DFT results

Formula	Symmetry	Functional	Mean Bader basin volume (Y) [Å³]	Mean Bader basin volume (Sn) [Å³]	Mean Bader basin volume (P) [Å³]	Mean Bader basin volume (Se) [Å³]
Y6SnP2Se3	C2/m	DFT-r2SCAN	16.0	38.5	31.8	33.0